Calculated properties

rhombohedral Ac1 Ge1 I1 Mg1 in R-3m, No. 166
functional: r2SCAN+rVV10 shifted to the HSE06 gap
n(0): 3.03
electronic dielectric constant: 9.16
refractive index n (λ = 589 nm): 4.01
long-wavelength birefringence: 0.141
589 nm birefringence: 0.115
lowest photon energy with direct absorption coefficient α_dir ≥ 1 μm⁻¹: 1.51 eV